First-principles data

1. orthorhombic SiS [No. 36]: r²SCAN and r²SCAN+rVV10 static dielectric constant 9.5
2. monoclinic wolframite-type CuWO4 [No. 13]: DFT-PBEsol (remark: not the ground state; doubtful: two programs disagree under PBEsol) density of states within about 0.4 eV of the Fermi level 0.325 states/eV per atom, spin polarisation near the Fermi level -44.63 %
3. orthorhombic Pt3Ge2 [No. 63], V_Pt^{0}, Wyckoff 4c, x = 0, y = 0.47, z = 0.25, platinum-rich: DFT-r2SCAN unrelaxed formation energy 1.02 eV, change of net moment 0.0 μB
4. trigonal Cs2Sn(NH2)6 [No. 147], V_N: r²SCAN+rVV10 with HSE06 band edges transition level above valence band (+1/0) 3.10 eV, transition level below conduction band (+1/0) 1.15 eV, transition level above valence band (0/-1) 3.34 eV, transition level below conduction band (0/-1) 0.90 eV
5. Sr4S3 [R-3m]: r²SCAN+rVV10 electrons outside the atoms per formula unit 0.81
6. monoclinic BiSb3Se4Te2 [No. 6]: r²SCAN+D3(BJ) (remark: without LO-TO splitting) highest zone-center phonon 192 cm⁻¹
7. monoclinic C10H12N2O10S2Zn [No. 14]: r²SCAN+rVV10 nearest neighbours (H–O) 0.97 Å, nearest neighbours (N–H) 1.03 Å, nearest neighbours (H–C) 1.08 Å, nearest neighbours (C–O) 1.28 Å, nearest neighbours (C–C) 1.36 Å, nearest neighbours (O–S) 1.45 Å
8. orthorhombic ZnGa2O4 [No. 74], Ga_Zn, growth conditions most conducive to defect formation: r²SCAN with HSE06 band edges formation energy with Fermi level at valence band top (charge +1) -3.09 eV, formation energy with Fermi level at valence band top (charge 0) 0.25 eV
9. monoclinic BaPtAs2 [No. 8]: r²SCAN+rVV10 colour CIELAB (L*) 72, colour CIELAB (a*) 0.00, colour CIELAB (b*) 1, colour CIELAB (C*) 1
10. amorphous Be2Nd2O5 on GaN: r²SCAN with hybrid band edges (remark: a learned potential made the glass; 4f levels left out) hole barrier 1.093 eV
11. tetragonal In2Al2AsSb3 [No. 115]: DFT-HSE06 lowest optical phonon at the zone centre (negative if imaginary) 48.66 cm⁻¹
12. monoclinic FeRuO4 [No. 14], (001) surface, top layer O, then O and FeRu, from the bulk band edges: DFT-r2SCAN surface electron affinity 5.76 eV
13. tetragonal KIrP [No. 129]: r²SCAN+rVV10 states at Fermi level with spin-orbit coupling 0.46 per eV per atom, cohesive energy with spin-orbit coupling 4.36 eV/atom
14. Cr2B [C2/m]: DFT-r2SCAN shear modulus 180 GPa, Young's modulus 449 GPa, Poisson ratio 0.25, density 6.81 g/cm³, hydrostatic bulk modulus 299 GPa, universal anisotropy index 0.21; vs expt.: Cr2B (phase not stated): density 6.57 g/cm³ (X-ray density)
15. KAgFe2Br8 [P-3]: r²SCAN+U+rVV10 largest spin moment within a sphere 3.86 μB
16. tetragonal W2NbRu2Cu [No. 99]: DFT-PBEsol density 13.81 g/cm³, mean distance to the nearest neighbour 2.703 Å, lattice constant a 2.764 Å, lattice constant c 11.43 Å, mean distance from the W site to its first shell of neighbours 2.815 Å